First-principles data

## B20 rhodium monogermanide (P2₁3, no. 198), electron transport
r2SCAN + SOC results
remark: The undoped crystal's own electrons and holes change the coefficient by 10 μV/K or more up to 10²¹ per cm³ at 300 K, up to 10²¹ at 600 K and up to 10²¹ at 900 K, and the second set's often at heavier doping and lower temperature too. Those values, of which some even have their sign reversed, hang on the overlap, and on giving electrons and holes the same relaxation time. HSE06 gives these bands no gap
maximum PF/τ at room temperature: 0.84 ×10¹⁰ W/(m K² s)
maximum PF/τ at 600 K: 2.6 ×10¹⁰ W/(m K² s)
maximum PF/τ at 900 K: 5.3 ×10¹⁰ W/(m K² s)

## monoclinic potassium aluminium tetrafluoride (KAlF₄) (P2₁/m, no. 11), p-type conduction
r2SCAN + SOC results
remark: The holes are so heavy that they may hop rather than move in bands, which the calculation assumes
maximum PF/τ at room temperature: 16 ×10¹⁰ W/(m K² s)
maximum PF/τ at 600 K: 16 ×10¹⁰ W/(m K² s)
maximum PF/τ at 900 K: 16 ×10¹⁰ W/(m K² s)

## cubic potassium closo-hexaborate (K₂B₆H₆) (Fm3̄m, no. 225), p-type conduction
r2SCAN + SOC results
remark: The holes are so heavy that they may hop rather than move in bands, which the calculation assumes
maximum PF/τ at room temperature: 23 ×10¹⁰ W/(m K² s)
maximum PF/τ at 600 K: 25 ×10¹⁰ W/(m K² s)
maximum PF/τ at 900 K: 22 ×10¹⁰ W/(m K² s)

## tetragonal Al₂MgTe₄ (I4̄, no. 82), electron transport
r2SCAN + SOC results
maximum PF/τ at room temperature: 13 ×10¹⁰ W/(m K² s)
maximum PF/τ at 600 K: 45 ×10¹⁰ W/(m K² s)
maximum PF/τ at 900 K: 81 ×10¹⁰ W/(m K² s)

## tetragonal BeHgSe₂ (I4̄2d, no. 122), p-type conduction
r2SCAN + SOC results
maximum PF/τ at room temperature: 7.7 ×10¹⁰ W/(m K² s)
maximum PF/τ at 600 K: 25 ×10¹⁰ W/(m K² s)
maximum PF/τ at 900 K: 43 ×10¹⁰ W/(m K² s)

## Ca2Sb (I4/mmm), electrons
r2SCAN + SOC results
remark: The undoped crystal's own electrons and holes change the coefficient by 10 μV/K or more up to 10¹⁹ per cm³ at 300 K, up to 10²⁰ at 600 K and up to 10²⁰ at 900 K, and the second set's often at heavier doping and lower temperature too. Those values hang on the gap, and on giving electrons and holes the same relaxation time. r2SCAN usually makes a gap too narrow. HSE06 gives these bands a gap of 0.43 eV
maximum power factor divided by relaxation time at 900 K with a Seebeck coefficient magnitude of at least 100 μV/K: 18 ×10¹⁰ W/(m K² s)

## beta-dilithium sulfate (P2₁/c, no. 14), electron transport
r2SCAN + SOC results
maximum PF/τ at room temperature: 3.3 ×10¹⁰ W/(m K² s)
maximum PF/τ at 600 K: 9.2 ×10¹⁰ W/(m K² s)
maximum PF/τ at 900 K: 16 ×10¹⁰ W/(m K² s)

## Y(CN2)F (P21/m), electrons
HSE06 + SOC results
maximum PF/τ at room temperature: 5.7 ×10¹⁰ W/(m K² s)
maximum PF/τ at 600 K: 15 ×10¹⁰ W/(m K² s)
maximum PF/τ at 900 K: 24 ×10¹⁰ W/(m K² s)

## triclinic AlGaSeTe₃Zn (P1, no. 1), electron transport
r2SCAN + SOC results
maximum PF/τ at room temperature: 5.3 ×10¹⁰ W/(m K² s)
maximum PF/τ at 600 K: 19 ×10¹⁰ W/(m K² s)
maximum PF/τ at 900 K: 36 ×10¹⁰ W/(m K² s)

## chalcopyrite ZnGeAs2 (I-42d), holes
r2SCAN + SOC results
remark: The undoped crystal's own electrons and holes change the coefficient by 10 μV/K or more up to 10¹⁹ per cm³ at 900 K, and the second set's often at heavier doping and lower temperature too. Those values hang on the gap, and on giving electrons and holes the same relaxation time. r2SCAN usually makes a gap too narrow. HSE06 gives these bands a gap of 0.96 eV
maximum PF/τ at room temperature: 8.4 ×10¹⁰ W/(m K² s)
maximum PF/τ at 600 K: 30 ×10¹⁰ W/(m K² s)
maximum PF/τ at 900 K: 58 ×10¹⁰ W/(m K² s)

## monoclinic RbH₂PO₄·H₂O (P2₁/c, no. 14), electron transport
HSE06 + SOC results
maximum PF/τ at 600 K: 8.2 ×10¹⁰ W/(m K² s)
maximum PF/τ at 900 K: 15 ×10¹⁰ W/(m K² s)

## monoclinic Bi₂F₂O₉Rb₂Se₃ (Cm, no. 8), electron transport
r2SCAN + SOC results
maximum power factor divided by relaxation time at room temperature with a Seebeck coefficient magnitude of at least 100 μV/K: 3.8 ×10¹⁰ W/(m K² s)